Simulation summary

At the DFT (PBEsol) level, Ga2AlAs3 (I-4m2) shows a hole effective mass (harmonic mean over directions) of 0.123 m_e.